DFT results

r²SCAN gives Sr6NiIn2 (space group P2_1/c, no. 14) an E above hull of 115 meV/atom, an E_coh of 2.45 eV per atom, a N(EF) of 0.61 per eV per atom, a γ_bare of 12.87 mJ/(mol K²) and a theoretical density of 3.85 g/cc. r²SCAN predicts that Mn2Pt9Zn (space group P4/mmm, no. 123) has an E above hull of 0.0 meV/atom, an E_coh of 5.39 eV per atom, a N(EF) of 0.77 per eV per atom, a γ_bare of 21.7 mJ/(mol K²), a theoretical density of 17.96 g/cc and a formation enthalpy with spin-orbit coupling of -0.446 eV per atom. r²SCAN+rVV10 gives germanium zinc aluminum oxide glass (Ge0.5Zn0.4Al0.1O1.55) (remark: a learned potential made the glass) a vibrational contribution to the entropy at 300 K of 2.35 k_B per atom and a zero-point vibrational energy (ZPVE) of 73.5 meV/atom. r²SCAN+DMFT at 600 K with a fixed double counting gives TiNiPt6 (space group P4/mmm, no. 123) (double counting: fixed, bands: r2scan, kelvin: 600) a magnetic-ion character at the poorer band edge in DMFT, set to 0 if gapless or if a wide band determines the gap of 0.00 % and an electronic heat capacity coefficient by DMFT of 26.16 mJ/(mol K²). r²SCAN+rVV10 gives tin indium tungsten zinc oxide glass (Sn0.68In0.18W0.08Zn0.06O1.93) (remark: a learned potential made the glass) a vibrational contribution to the entropy at 300 K of 2.45 k_B per atom and a zero-point vibrational energy (ZPVE) of 67.9 meV/atom. r²SCAN predicts that CaCuSb (space group P6_3/mmc, no. 194) has a heat capacity at 50 K and constant volume of 28.8 J/(mol K), a heat capacity at 100 K and constant volume of 54.9 J/(mol K), a heat capacity at 200 K and constant volume of 68.7 J/(mol K), a heat capacity at 298 K and constant volume of 72.0 J/(mol K), a heat capacity at 600 K and constant volume of 74.1 J/(mol K) and a heat capacity at 1000 K and constant volume of 74.7 J/(mol K). r²SCAN+DMFT at 600 K with a fixed double counting predicts that Pd2TiIn (space group Fm-3m, no. 225) (double counting: fixed, bands: r2scan, kelvin: 600) has a magnetic-ion character at the poorer band edge in DMFT, set to 0 if gapless or if a wide band determines the gap of 0.00 % and an electronic heat capacity coefficient by DMFT of 9.2 mJ/(mol K²). r²SCAN+rVV10 gives Sr2MgZnBi4 (space group I-4m2, no. 119) an E above hull of 10 meV/atom, an E_coh of 2.84 eV per atom, a N(EF) of 0.18 per eV per atom, a γ_bare of 3.36 mJ/(mol K²), a theoretical density of 7.53 g/cc and a formation enthalpy with spin-orbit coupling of -0.627 eV per atom. r²SCAN predicts that Sc4CoNi2Au (space group R-3m, no. 166) has an E above hull of 31 meV/atom, an E_coh of 4.70 eV per atom, a N(EF) of 0.52 per eV per atom, a γ_bare of 9.84 mJ/(mol K²), a theoretical density of 6.87 g/cc and a formation enthalpy with spin-orbit coupling of -0.515 eV per atom. r²SCAN predicts that Ba2MoO3F4 (space group Cc, no. 9) has a vibrational entropy at 50 K of 29 J/(mol K), a vibrational entropy at 100 K of 88 J/(mol K), a vibrational entropy at 200 K of 194 J/(mol K), a vibrational entropy at 298 K of 272 J/(mol K), a vibrational entropy at 600 K of 429 J/(mol K) and a vibrational entropy at 1000 K of 552 J/(mol K). r²SCAN+rVV10 predicts that Y6.6O63.6Al11.9Si17.9 glass (remark: a learned potential made the glass) has a vibrational contribution to the entropy at 300 K of 1.82 k_B per atom and a zero-point vibrational energy (ZPVE) of 93.2 meV/atom. r²SCAN gives Zn2InGaO5 (space group P6_3/mmc, no. 194) a heat capacity at 50 K and constant volume of 27.0 J/(mol K), a heat capacity at 100 K and constant volume of 72.0 J/(mol K), a heat capacity at 200 K and constant volume of 139.5 J/(mol K), a heat capacity at 298 K and constant volume of 175.5 J/(mol K), a heat capacity at 600 K and constant volume of 209.7 J/(mol K) and a heat capacity at 1000 K and constant volume of 218.7 J/(mol K). r²SCAN+rVV10 predicts that Sr2Pt2Sb (space group C2/c) has an E above hull of 59 meV/atom, an E_coh of 4.78 eV per atom, a N(EF) of 0.46 per eV per atom, a γ_bare of 5.45 mJ/(mol K²), a theoretical density of 9.36 g/cc and a formation enthalpy with spin-orbit coupling of -0.959 eV per atom. r²SCAN gives Pt3Sn in which Ni and Pb respectively replace 5 of 15 Pt and 2 of 5 Sn atoms (remark: it fails the test of stability) a relative volume of formation of -11.5 %, a formation enthalpy of -0.249 eV/atom and an energy relative to competing phases of 0.080 eV/atom. When LaCoGe3 (I4mm) is measured, the Sommerfeld coefficient is 4.4 mJ/(mol K²). PBEsol+DMFT predicts that LaCoGe3 (space group I4mm) has a Sommerfeld parameter γ of 5.135 mJ/(mol K²). PBEsol+DMFT predicts that ZrNb2N (space group P4/nmm) has a Sommerfeld parameter γ of 5.700 mJ/(mol K²). r²SCAN+rVV10, quasi-harmonic to first order, at constant pressure, with the electrons' part, if any gives PbGd4Se3 (space group I4/mmm, no. 139) a Cp(300 K) from r2SCAN of 200.0 J/(mol K). r²SCAN predicts that MgHf5N6 (space group C2/m, no. 12) has an E above hull of 22 meV/atom, an E_coh of 7.02 eV per atom, a N(EF) of 0.23 per eV per atom, a γ_bare of 6.5 mJ/(mol K²), a theoretical density of 12.17 g/cc and a formation enthalpy with spin-orbit coupling of -1.829 eV per atom. r²SCAN gives Sc3IrGa2AlGe2 (space group Amm2) an E above hull of 0.0 meV/atom, an E_coh of 4.92 eV per atom, a N(EF) of 0.26 per eV per atom, a γ_bare of 5.49 mJ/(mol K²), a theoretical density of 6.79 g/cc and a formation enthalpy with spin-orbit coupling of -0.888 eV per atom. PBEsol+DMFT predicts that Rh3Ga (space group I4/mmm, no. 139) has a Sommerfeld parameter γ of 7.204 mJ/(mol K²). r²SCAN predicts that Sc3As2 (space group Pnma, no. 62) has an E above hull of 9 meV/atom, an E_coh of 4.88 eV per atom, a N(EF) of 0.64 per eV per atom, a γ_bare of 7.55 mJ/(mol K²) and a theoretical density of 4.60 g/cc. PBEsol+DMFT predicts that TaMoRu3Ag3 (space group P-6m2) has a Sommerfeld parameter γ of 23.440 mJ/(mol K²). PBEsol+DMFT predicts that IrRhCdAl (space group F-43m, no. 216) has a Sommerfeld parameter γ of 2.972 mJ/(mol K²). r²SCAN predicts that EuCd11 (space group I4_1/amd, no. 141) has an E above hull of 12 meV/atom, an E_coh of 1.32 eV per atom, a N(EF) of 0.23 per eV per atom, a γ_bare of 6.5 mJ/(mol K²) and a theoretical density of 8.43 g/cc. In the lab, Y6WO12 (R-3) shows a standard entropy of 383 J/(mol K). r²SCAN gives Y6WO12 (space group R-3) a vibrational entropy at 50 K of 21 J/(mol K), a vibrational entropy at 100 K of 89 J/(mol K), a vibrational entropy at 200 K of 245 J/(mol K), a vibrational entropy at 298 K of 380 J/(mol K), a vibrational entropy at 600 K of 671 J/(mol K) and a vibrational entropy at 1000 K of 902 J/(mol K). r²SCAN predicts that Ca3Co2Cu2P4 (space group P-3m1, no. 164) has an E above hull of 78 meV/atom, an E_coh of 4.22 eV per atom, a N(EF) of 0.46 per eV per atom, a γ_bare of 11.9 mJ/(mol K²) and a theoretical density of 4.27 g/cc. PBEsol+DMFT predicts that YFe2GeP (space group I4mm, no. 107) (uniaxially strained by +2.4% along [110]) has a Sommerfeld parameter γ of 7.605 mJ/(mol K²). r²SCAN gives Sc6RuIn5 (space group Cmmm, no. 65) an E above hull of 50 meV/atom, an E_coh of 4.08 eV per atom, a N(EF) of 0.43 per eV per atom, a γ_bare of 12.2 mJ/(mol K²) and a theoretical density of 6.18 g/cc. r²SCAN gives La2Sc3Ge4 (space group P2_1/c, no. 14) an E above hull of 0.0 meV/atom, an E_coh of 4.92 eV per atom, a N(EF) of 0.61 per eV per atom, a γ_bare of 12.87 mJ/(mol K²) and a theoretical density of 5.65 g/cc. r²SCAN predicts that Mn2Fe5 (space group P-1, no. 2) has an E above hull of 112 meV/atom, an E_coh of 4.14 eV per atom, a N(EF) of 0.72 per eV per atom, a γ_bare of 11.90 mJ/(mol K²) and a theoretical density of 7.46 g/cc. r²SCAN gives Zn2Ga5 (space group R-3m) an E above hull of 105 meV/atom, an E_coh of 2.34 eV per atom, a N(EF) of 0.34 per eV per atom, a γ_bare of 5.60 mJ/(mol K²) and a theoretical density of 6.32 g/cc. PBEsol+DMFT predicts that Nb2MoRu9 (space group P-3m1, no. 164) has a Sommerfeld parameter γ of 36.64 mJ/(mol K²).